Compound, Space group, Theory, Result
monoclinic Li₂MnO₈S₂, -, r²SCAN+U, mean phonon frequency (Li) 373 cm-1; mean phonon frequency (Mn) 181 cm-1; mean phonon frequency (S) 692 cm-1; mean phonon frequency (O) 510 cm-1
GdMoO₆Sr₂, P2₁/c, r²SCAN+U, mean phonon frequency (Sr) 128 cm-1; mean phonon frequency (Gd) 145 cm-1; mean phonon frequency (Mo) 252 cm-1; mean phonon frequency (O) 374 cm-1
AgHfO₇Si₂, C2, r2SCAN, mean phonon frequency (Ag) 116 cm-1; mean phonon frequency (Hf) 156 cm-1; mean phonon frequency (Si) 580 cm-1; mean phonon frequency (O) 489 cm-1
AlBa₃N₃, P6₃/m, r2SCAN, mean phonon frequency (Ba) 92 cm-1; mean phonon frequency (Al) 395 cm-1; mean phonon frequency (N) 366 cm-1
Au₂Si₂Sr, I4/mmm, r2SCAN, mean phonon frequency (Sr) 124 cm-1; mean phonon frequency (Au) 65 cm-1; mean phonon frequency (Si) 255 cm-1
AuF₄, Fdd2, r2SCAN, mean phonon frequency (Au) 158 cm-1; mean phonon frequency (F) 300 cm-1
Cu₂HgSe₄Si, I4̄2m, r2SCAN, mean phonon frequency (Cu) 115 cm-1; mean phonon frequency (Hg) 58 cm-1; mean phonon frequency (Si) 343 cm-1; mean phonon frequency (Se) 157 cm-1
orthorhombic AgGaS₂, -, r2SCAN, mean phonon frequency (Ag) 70 cm-1; mean phonon frequency (Ga) 179 cm-1; mean phonon frequency (S) 263 cm-1
In2Se3, R-3c, r²SCAN+rVV10, mean phonon frequency 127 cm-1; Debye temperature of the mean phonon frequency 244 K; widest phonon gap 0 cm-1; zero point energy 23.7 meV/atom; isochoric specific heat at 298 K 0.258 J/(g K)
CrF₆V, R3̄, r²SCAN+U, mean phonon frequency (Cr) 339 cm-1; mean phonon frequency (V) 324 cm-1; mean phonon frequency (F) 320 cm-1
Sn4As3, R-3m, r²SCAN+rVV10, mean phonon frequency (Sn) 92 cm-1; mean phonon frequency (As) 130 cm-1